| Formula | Space group | Case | Theory | Remark | Result | experiment |
|---|---|---|---|---|---|---|
| monoclinic Pd4Zn3In2 | C2/m | - | r2SCAN | - | width of the energy range where the principal components of Re ε differ in sign 0.00 eV; mean interband ε″ (800–2500 nm) 20 | - |
| cubic LaNi4P12 | Im-3 | - | r2SCAN | - | asymmetry parameter of the electric field gradient at P 0.92 | - |
| tetragonal AgInAt4 | I-4 | ε_biax = +1.6% in the (001) plane, all other strains zero | r2SCAN | - | E_strained − E_unstrained 0.978 meV per atom; direction-averaged in-plane stress σ_ip (positive for tension) 0.200 GPa | - |
| tetragonal NbV2Ga2 | P4/mbm | - | r2SCAN | - | real relative permittivity (n² − k²) at 633 nm 3.3; imaginary part of the dielectric constant at a wavelength of 633 nm 24 | - |
| tetragonal Fe3Pd4Cu | I4/mmm | - | r2SCAN | - | Fe 3d electron count per atom (filled states) 6.5; normalized first moment of the occupied Fe 3d projected density of states about E_F -3.51 eV; Pd 4d electron count per atom (filled states) 9.3; normalized first moment of the occupied Pd 4d projected density of states about E_F -3.48 eV; Cu 3d electron count per atom (filled states) 9.8; normalized first moment of the occupied Cu 3d projected density of states about E_F -2.61 eV | - |
| rhombohedral SrCoNi2 | R-3m | - | r2SCAN | - | bare conduction-electron plasma energy E_p 3.97 eV; unscreened plasma energy (minimum over polarisation directions) 2.42 eV; lowest volume plasmon energy E_p 7.33 eV; localized surface plasmon resonance quality factor −ε_1/ε_2 at 633 nm 0.17; solar absorptance of an opaque sample 44 %; visible transmittance T_vis at a film thickness of 10 nm 35 % | - |
| SeOF2 | P21/m | - | rVV10 | - | calculated band gap E_g 3.62 eV | - |
| monoclinic CaSeO4·2H2O | C2/c | p-type carriers | HSE06 + spin-orbit coupling | The holes are so heavy that they may hop rather than move in bands, which the calculation assumes | S (900 K, doping 1e+18 cm⁻³) 914 uV/K; S (900 K, doping 1e+19 cm⁻³) 716 uV/K; S (900 K, doping 1e+20 cm⁻³) 518 uV/K; S (900 K, doping 1e+21 cm⁻³) 320 uV/K | - |
| Mo5Cr4 | I4/mmm | (211) surface, no spin | LDA | - | surface energy 3.37 J/m^2 | - |
| orthorhombic Eu2BiS4 | Pnma | - | r2SCAN | - | Eu 5d electron count per atom (filled states) 1.6; Eu 4f electron count per atom (filled states) 6.6; normalized first moment of the occupied Eu 4f projected density of states about E_F -0.60 eV; Bi 6s electron count per atom (filled states) 1.9; normalized first moment of the occupied Bi 6s projected density of states about E_F -10.27 eV; Bi 6p electron count per atom (filled states) 2.1 | - |
| substitutional Se on the N site at the AlN/GaN(0001) interface | - | 2.85×10¹⁴ cm⁻² | HSE06 | - | interfacial segregation energy relative to bulk GaN 0.00 eV; interfacial segregation energy relative to bulk AlN -0.74 eV; partitioning energy (bulk AlN minus bulk GaN) 0.74 eV | - |
| (100)-oriented tetragonal MnGe2 surface | I4/mcm | 11.7 Å thick | optB86b-vdW | - | workfunction 4.69 eV | - |
| monoclinic Sm2HfN3 | P21/m | - | r2SCAN | - | volume per atom 14.3 Å³/atom | - |
| InVO4 | I41/amd | electrons | HSE06 + spin-orbit coupling | - | peak thermoelectric power factor per relaxation time at 300 K 10 ×10¹⁰ W/(m K² s); peak thermoelectric power factor per relaxation time at 600 K 25 ×10¹⁰ W/(m K² s); peak thermoelectric power factor per relaxation time at 900 K 34 ×10¹⁰ W/(m K² s) | - |
| SrAl2O4 | P21/m | - | MS1 | - | E_f -3.14 eV/atom | SrAl2O4 (P21): formation enthalpy -2338.9 kJ/mol, or -3.463 eV/atom (298 K) |
| monoclinic Cu2PbSeS2 | Cc | - | PET-OMAD-S (machine-learned potential) | - | volume per atom 21.6 Å³/atom | - |